Simulation summary

At the r²SCAN+rVV10 level, tetragonal LaB4 (lanthanum tetraboride) (P4/mbm) shows a cohesive energy of 6.52 eV per atom.
According to HSE06, neutral Cd on the Zn site (Cd_{Zn}) (site 6 of 7) in trigonal CdS6Se2Zn7 (P3m1) (48-atom cell) has a theoretical widest gap near the Fermi level of 2.381 eV and a theoretical gap between filled and empty levels of 2.381 eV.
At the r2SCAN level, cubic AlSe8Ta4 (F-43m) shows an electrons per atom (filled shells, Al 3p) of 1.6, an electrons per atom (filled shells, Ta 5d) of 3.9, a band centre from the Fermi level (filled shells, Ta 5d) of -3.26 eV, an electrons per atom (filled shells, Se 4p) of 4.5 and a band centre from the Fermi level (filled shells, Se 4p) of -4.09 eV.
According to r2SCAN, rhombohedral GaRuSr2 (R3m) (at 3 GPa) has a lowest optical phonon at the zone centre (negative if imaginary) of 78.28 cm⁻¹.
At the DSH level, orthorhombic AlAs4Ga2In (Amm2) (-1% uniaxial strain along [100]) shows a theoretical smallest direct gap of 1.381 eV.
According to r²SCAN+rVV10, a neutral O vacancy in Te2SO7 (Pmn21) (site 4b at 0.14 0.48 0.64, O-rich) has a formation energy of 2.66 eV.
At the PBEsol level, monoclinic ordered Mg0.25Zn0.75Se (Pm) shows a transverse speed of sound in a polycrystal of 2.196 km/s and an elastic Debye temperature of 256.7 K.
At the r²SCAN+U level, Mg2MnIrO6 (R3) shows a plasma frequency of 1.36 eV, a rms Fermi velocity of 1.52 ×10⁵ m/s, a resistivity times mean free path of 47.6 ×10⁻¹⁶ Ω m², a lowest plasma frequency of 1.07 eV, a highest plasma frequency of 1.79 eV and a resistivity times mean free path along best axis of 31.9 ×10⁻¹⁶ Ω m².
According to r²SCAN+U, K4NpPu3O8 (R-3m) has a mean Bader basin volume (K) of 19.4 Å³, a mean Bader basin volume (Np) of 19.4 Å³, a mean Bader basin volume (Pu) of 19.0 Å³ and a mean Bader basin volume (O) of 15.9 Å³.
At the r²SCAN+rVV10 level, a self-trapped hole in MgCdTe2 (Cm) (remark: no self-trapped carrier was found) shows a trapping energy of 0.00 eV.
According to HSE06, trigonal B2CS2Si (P3m1) has a theoretical band gap of 2.79 eV.
At the r²SCAN+rVV10 with HSE06 band edges level, the P2_1/c La2SiO5(100)/P2/c GdTaO4(010) heterointerface (remark: 4f levels left out) shows a valence offset (film less substrate) of 0.35 eV and a conduction offset (film less substrate) of 0.99 eV.